* UTaC2 (10-14) in R-3m, #166: r²SCAN work function 2.89 eV
* La2ZnO2 (105) in I4/mmm, #139: r²SCAN work function 2.69 eV
* Sc2Mg2Ag2AuZn (101) in P-4m2, #115, terminated by 2 Sc over AuZn: r²SCAN work function 2.83 eV
* Zr2ZnIn, (100)-oriented slab, about 11 Å thick ({110} on the underlying tetragonal axes), with Ga for the outermost In: vdW-DF-cx work function 3.31 eV
* UPS (100) in P4/nmm, #129, 5.6 Å film: HISS (remark: doubtful: this k-mesh is coarse for a metal) work function 3.92 eV
* Sc2Pt5Zn in Pbam, (100) surface, 13.9 Å film: r²SCAN work function 4.01 eV
* Ca2PtAu in P21/m, (110) surface, 10.2 Å film: r2SCAN+SOC work function 3.89 eV
* Ti3Ag (100) in P4/nmm, #129, 8.6 Å film: r²SCAN work function 3.47 eV
* CsCl-type FeSi (110), no spin: r²SCAN work function 4.97 eV
* Hf4Al11Si in Pmmm, (001) surface, ending in HfAl over 2 Al: r²SCAN work function 4.15 eV
* SmCuSn (10-10) in P6_3mc, #186, terminated by CuSn over 2 Sm: r²SCAN work function 4.41 eV
* YSc4 (110) in I4/mmm, #139, 9.3 Å film: LDA work function 3.01 eV